Computed values

- DyCsS₄ in P4/nbm, #125, N replacing S, growth conditions most conducive to defect formation: r2SCAN+rVV10 with HSE06 band edges (remark: further charges may be stable) ΔHf (EF = E_VBM + Eg/2) 2.97 eV
- BiInSe3 in R3m, Tb on Bi's site, in the growth that favours it most: r2SCAN+rVV10 with HSE06 band edges ΔHf (EF = E_VBM + Eg/2) 0.37 eV